Computed values

Sc$_2$PdCuGa$_4$ (Amm2, #38); r2SCAN meta-GGA; elastic constant (C44): 48.6 GPa; elastic constant (C55): 76.8 GPa; elastic constant (C66): 93.9 GPa